Calculated properties

[r²SCAN+rVV10] orthorhombic La2SrTe3 (No. 71): interband ε2 (0.5 eV) = 22, interband ε2 (0.75 eV) = 5.9, interband ε2 (1 eV) = 2.1, interband ε2 (1.25 eV) = 2.1, interband ε2 (1.5 eV) = 2.8, interband ε2 (2 eV) = 2.5
[r2SCAN meta-GGA] tetragonal AgPdTi4 (No. 123): mean Bader basin volume (Ti) = 13.5 Å³, mean Bader basin volume (Pd) = 20.8 Å³, mean Bader basin volume (Ag) = 21.9 Å³